DFT results

Ca$_2$Ni$_3$PdSb$_4$ [P$\bar{4}$m2] / r2SCAN / number of 5p electrons per antimony atom in filled states 3.9 / occupied Sb 5p band centre relative to E$_F$ -3.62 eV